Computed values

Formula & Space group & Functional & Result \\
\hline
CaGa3AlThN6 & P1 & GGA-PBEsol & unit cell volume 159.4 Å³; number of formula units Z 1 \\
NbWSe$_{2}$Te$_{2}$ & P3m1 & rVV10 & volume of the conventional unit cell (6 atoms) 147.9 Å³ \\
MgCd$_{3}$S$_{3}$Se & P3m1 & r²SCAN & volume of the unit cell 204.5 Å³; number of atoms in the cell 8; volume per atom 25.57 Å³ \\
PbCaHf2O6 & P4/mmm & GGA-PBEsol & volume of the unit cell 136.3 Å³; number of formula units Z 1 \\
RbF & P63/mmc & r²SCAN+rVV10 & volume of the conventional unit cell (8 atoms) 173.5 Å³ \\
C$_{9}$H$_{9}$Br$_{3}$ & P$\bar{1}$ & r²SCAN+rVV10 & volume of the conventional unit cell (42 atoms) 484.3 Å³; volume per atom 11.53 Å³ \\
Ti$_{2}$VC$_{3}$ & Immm & HISS & unit cell volume (12 atoms) 112.5 Å³ \\
MgZnGaAl$_{2}$ & I4mm & PBEsol+D3 & cell volume (10 atoms) 176.6 Å³ \\
MoCo2Pt & I-4m2 & r²SCAN & cell volume 104.4 Å³; number of atoms in the cell 8 \\
ordered Zr$_{0.25}$Ti$_{0.75}$O$_{2}$ & C222 & MACE-MPA-0 (machine-learned potential) & unit-cell volume (24 atoms) 302.4 Å³; volume per atom 12.60 Å³ \\
Cr$_{2}$Be$_{17}$ & R$\bar{3}$m & r²SCAN & unit cell volume (hexagonal axes) 483.4 Å³; number of formula units Z 3 \\
hexagonal GeSb4Te7 & P-3m1 & r²SCAN+rVV10 & volume of the conventional unit cell (Z = 1) 380.0 Å³; volume per atom 31.67 Å³ \\
sodium phosphorodithioate & Cm & r²SCAN+rVV10 & volume of the unit cell 286.2 Å³; number of atoms in the cell 16; volume per atom 17.89 Å³ \\
Ba$_{3}$Hf$_{2}$SnO$_{9}$ & P4/mmm & vdW-DF2 & unit cell volume (15 atoms) 234.4 Å³ \\
Ce$_{2}$Ta$_{3}$O$_{8}$Se$_{2}$ & Pnnm & r²SCAN & volume of the conventional unit cell 905.4 Å³; number of atoms in the cell 60 \\
LuWO4Cl & P-1 & r²SCAN+rVV10 & volume of the unit cell 231.4 Å³; number of atoms in the cell 14 \\
MgZr$_{4}$Au$_{5}$ & P4/mmm & r²SCAN & volume of the conventional unit cell (10 atoms) 192.9 Å³ \\
ScPt$_{2}$Sn & I4/mmm & r²SCAN+SOC & cell volume 141.4 Å³; number of atoms in the cell 8; volume per atom 17.67 Å³ \\
CsLaCo$_{2}$Ni$_{2}$Ge$_{4}$ & P$\bar{4}$m2 & r²SCAN & cell volume 208.0 Å³; number of formula units Z 1; volume per atom 20.80 Å³ \\
Ta2Co5Ni & Amm2 & r²SCAN & unit-cell volume (Z = 2) 189.3 Å³; volume per atom 11.83 Å³ \\
CaCu5-type YbNi$_{5}$ & - & r²SCAN & unit-cell volume (Z = 1) 78.84 Å³; volume per atom 13.14 Å³ \\
LaBiAl$_{2}$O$_{6}$ & P4/mmm & GGA-PBEsol & unit-cell volume (Z = 1) 106.5 Å³ \\
W2NiBeSi2 & Cmcm & r²SCAN & cell volume 282.7 Å³; number of formula units Z 4 \\
Na$_{2}$HgSiTe$_{4}$ & I$\bar{4}$2m & vdW-DF3-opt2 & unit cell volume (Z = 2) 569.9 Å³; volume per atom 35.62 Å³ \\
In3Al3NSb5 & P3m1 & rev-vdW-DF2 & volume of the unit cell 360.2 Å³; number of formula units Z 1; volume per atom 30.02 Å³ \\
monoclinic aluminum orthoniobate & - & GGA-PBEsol & unit cell volume 282.1 Å³; number of formula units Z 4 \\
GaAlAsP & P3m1 & r²SCAN+rVV10 & unit cell volume 85.72 Å³; number of atoms in the cell 4 \\
LiVO2(TeO3) & P212121 & r²SCAN & conventional cell volume 409.3 Å³; number of formula units Z 4 \\
SbAsTeS & P2$_{1}$/m & vdW-DF-cx & unit cell volume (Z = 2) 206.9 Å³ \\
CaNiAs$_{2}$O$_{7}$ & P$\bar{1}$ & r²SCAN+U & cell volume V 264.7 Å³; number of atoms in the cell 22 \\
Sr2AgSb & Fm-3m & r²SCANh & unit-cell volume (Z = 4) 500.9 Å³ \\
NbPBr & P3m1 & PBE+D3(BJ) & conventional cell volume 60.10 Å³; number of atoms in the cell 3; volume per atom 20.03 Å³ \\